Simulation summary

| compound | symmetry | case | theory | remark | enthalpy of solution at saturation [eV] | relaxation volume ΔV_rel [Å³ per solute atom] |
|---|---|---|---|---|---|---|
| CaPt2 | P63/mmc, #194 | Ga at infinite dilution | DFT (r2SCAN) | it replaces Pt | 0.24 | -0.3 |